DFT results

r2SCAN predicts that TaCu3Po3Se (Pma2) (remark: another defect is cheaper) has a lowest formation energy of an A_B + B_A antisite defect pair of 2.77 eV.